DFT results

| formula | space group | functional | result |
|---|---|---|---|
| In7AlSb8 | F-43m | r2SCAN+rVV10 | volume of the unit cell (64 atoms) 2170 Å³ |
| W2O2I7Br | P1 | rVV10 | volume of the unit cell (12 atoms) 370.2 Å³; volume per atom 30.85 Å³ |
| IrAg7 | Fm-3m | CHGNet 0.3.0 (machine-learned potential) | volume of the unit cell (Z = 4) 555.4 Å³ |
| zinc-blende HgSe | F-43m | LDA | volume of the unit cell (Z = 4) 225.2 Å³ |
| BaSr4Sc | Amm2 | optB88-vdW | volume of the unit cell (Z = 2) 572.6 Å³ |
| SnGe2O5 | P-3 | r2SCAN+rVV10 | volume of the unit cell (48 atoms) 598.6 Å³; volume per atom 12.47 Å³ |
| Co2Ni3Cu2 | Cm | EAM (force field) | volume of the unit cell (14 atoms) 157.1 Å³; volume per atom 11.22 Å³ |
| SiSn | P63mc | PET-OMAD-S (machine-learned potential) | volume of the unit cell 107.5 Å³; number of atoms in the cell 4 |
| TaSiC2 | P63mc | PBE | volume of the unit cell 99.52 Å³; number of atoms in the cell 8 |
| AgCdZn2 | Cmcm | r²SCAN | volume of the unit cell 265.0 Å³; number of formula units Z 4; volume per atom 16.56 Å³ |
| Cu4Au3Ga2 | C2/m | r²SCAN | volume of the unit cell (18 atoms) 260.3 Å³ |
| ScRhCuSn | F-43m | r²SCAN | volume of the unit cell 262.1 Å³; number of formula units Z 4 |
| ZnCdSn2O6 | R3 | PBE | volume of the unit cell (hexagonal axes, 30 atoms) 382.1 Å³ |
| Hg3BiClI2 | Pm | HSE06 | volume of the unit cell 276.1 Å³; number of atoms in the cell 7; volume per atom 39.44 Å³ |
| LaPd2In | P63/mmc | SevenNet-l3i5 (machine-learned potential) | volume of the unit cell (8 atoms) 179.5 Å³ |
| Ag4Zn7Al4GeTe16 | P-4 | HSE06 | volume of the unit cell (Z = 1) 974.7 Å³; volume per atom 30.46 Å³ |